First-principles data

TaNi2Pt8 (space group C2/m, no. 12) was studied in r2SCAN meta-GGA, where its calculated density equals 19 g/cc.

ScCo2B2 (space group I4/mmm, no. 139) was studied in r2SCAN meta-GGA, where its calculated density equals 6.07 g/cc, its decomposition energy (negative if stable) equals -12 meV/atom, its atomization energy per atom equals 5.73 eV atom⁻¹ and its DOS at E_F equals 0.36 per eV per atom.

Within r2SCAN meta-GGA, ReCoCu2AuGe (space group P1, no. 1) is found to have a calculated density of 12.87 g/cc, a decomposition energy (negative if stable) of 74 meV/atom, an atomization energy per atom of 4.54 eV atom⁻¹ and a DOS at E_F of 0.37 per eV per atom.

Within r2SCAN meta-GGA, SrNiN (space group Pnma, no. 62) is found to have a calculated density of 5.11 g/cc, a decomposition energy (negative if stable) of -36 meV/atom, an atomization energy per atom of 4.40 eV atom⁻¹ and a DOS at E_F of 0.07 per eV per atom.

V5Ge2B (space group I4/mcm) was studied in r2SCAN meta-GGA, where its calculated density equals 6.88 g/cc, its decomposition energy (negative if stable) equals 49 meV/atom, its atomization energy per atom equals 5.16 eV atom⁻¹ and its DOS at E_F equals 0.54 per eV per atom.

MgAl2B2 (space group P-3m1, no. 164) was studied in r2SCAN+rVV10, where its calculated density equals 2.47 g/cc, its decomposition energy (negative if stable) equals 298 meV/atom, its atomization energy per atom equals 4.20 eV atom⁻¹ and its DOS at E_F equals 0.45 per eV per atom.

TiMoPtAl3 (space group Amm2, no. 38) was studied in r2SCAN meta-GGA, where its calculated density equals 7.731 g/cc, its mean nearest-neighbor separation equals 2.628 Å, its unit-cell parameter a equals 4.190 Å, its b lattice parameter equals 3.617 Å, its unit-cell edge length c equals 11.90 Å and its average distance from the Mo site to its 12 nearest neighbors equals 2.795 Å.

KLa12Sn2MoO24 (space group R-3, no. 148) was studied in r2SCAN meta-GGA, where its calculated density equals 5.87 g/cc, its decomposition energy (negative if stable) equals 74 meV/atom and its atomization energy per atom equals 6.42 eV atom⁻¹.

Within GGA-PBEsol, DyCoSi (space group P4/nmm, no. 129) is found to have a calculated density of 8.291 g/cc, a mean nearest-neighbor separation of 2.498 Å, a unit-cell parameter a of 3.877 Å, a unit-cell edge length c of 6.651 Å and an average distance from the Dy site to its 9 nearest neighbors of 2.938 Å.

Within r2SCAN meta-GGA, Ca4TlPb3 (space group P4/mmm, no. 123) is found to have a calculated density of 6.89 g/cc, a decomposition energy (negative if stable) of 16 meV/atom, an atomization energy per atom of 2.97 eV atom⁻¹ and a DOS at E_F of 0.41 per eV per atom.

Within r2SCAN+rVV10, amorphous Sn–Ga–Mg–O (23.1 at.% Sn, 9.7 at.% Ga, 3.2 at.% Mg and 64 at.% O) (remark: a learned potential made the glass) is found to have a mass density (ρ) of 6.057 g/cc, an E of 126.775 GPa, a mean cationic coordination number ⟨CN⟩ of 5.479, an average nearest-neighbor bond length of 2.025 Å and a per-atom formation energy of -1.883 eV atom⁻¹.

Cs2Rb3Ti8O18 (space group Pm, no. 6) was studied in r2SCAN meta-GGA, where its calculated density equals 4.41 g/cc, its decomposition energy (negative if stable) equals 38 meV/atom, its atomization energy per atom equals 5.96 eV atom⁻¹ and its DOS at E_F equals 0.18 per eV per atom.